Simulation summary

Pt2SeS3 (C2/m) was studied in r²SCAN+rVV10, where its phonon contribution to the Helmholtz free energy (T = 50 K) equals 42 meV per atom, its phonon contribution to the Helmholtz free energy (T = 100 K) equals 40 meV per atom, its phonon contribution to the Helmholtz free energy (T = 200 K) equals 26 meV per atom, its phonon contribution to the Helmholtz free energy (T = 298 K) equals 2 meV per atom, its phonon contribution to the Helmholtz free energy (T = 600 K) equals -110 meV per atom and its phonon contribution to the Helmholtz free energy (T = 1000 K) equals -319 meV per atom. Within AM05, Ni5GeAl (P4/mmm) is found to have an E_form of -0.21 eV per atom.